Computed values

Hf2SiGe in Pmmm | LDA | volume of the unit cell: 68.77 Å³ | number of formula units Z: 1
AlGaP2 in P-4m2 | MS2 | volume of the unit cell: 82.45 Å³ | number of formula units Z: 1
orthorhombic MnFeP | r2SCAN | volume of the unit cell (12 atoms): 139.0 Å³ | volume per atom: 11.58 Å³
Heusler Pd2MnGe in Fm-3m | r2SCAN | volume of the unit cell: 236.8 Å³ | number of formula units Z: 4
CsRb3P2F10 in Pmm2 | PBEsol | volume of the unit cell: 311.4 Å³ | number of atoms in the cell: 16
Ta5V in Cmmm | PBEsol | volume of the unit cell: 203.4 Å³ | number of formula units Z: 2
Cs3RbLi2In2Cl12 in R3m | vdW-DF | volume of the unit cell (hexagonal axes): 1817 Å³ | number of formula units Z: 3
LiAlS2 (lithium aluminum disulfide) in R-3m | HSE06 | volume of the unit cell (hexagonal axes, 12 atoms): 232.0 Å³
Zr4W in I4/m | LDA | volume of the unit cell: 201.5 Å³ | number of atoms in the cell: 10 | volume per atom: 20.15 Å³
InI (indium monoiodide) in Pm-3m | r2SCAN+rVV10 | volume of the unit cell: 72.04 Å³ | number of atoms in the cell: 2
Na3Ga3Te2O12 in R-3c | r2SCAN | volume of the unit cell (hexagonal axes, Z = 6): 1627 Å³
PbAl2ZrO6 in R32 | r2SCAN | volume of the unit cell (hexagonal axes, 30 atoms): 313.6 Å³